[r2SCAN+U] monoclinic Ga₂V₃O₈ (C2/c): mean Bader charge (Ga) = 1.95 e, mean Bader charge (V) = 2.05 e, mean Bader charge (O) = -1.26 e
[r2SCAN+rVV10] monoclinic BaSb₂ (Pc): mean Bader charge (Ba) = 1.31 e, mean Bader charge (Sb) = -0.66 e
[r2SCAN+rVV10] monoclinic C₉H₇ClO₂ (P2₁/c): mean Bader charge (C) = 0.19 e, mean Bader charge (H) = 0.15 e, mean Bader charge (O) = -1.24 e, mean Bader charge (Cl) = -0.27 e
[r2SCAN] ZrNb3Fe8 (R3m): mean Bader charge (Zr) = 1.43 e, mean Bader charge (Nb) = 0.78 e, mean Bader charge (Fe) = -0.47 e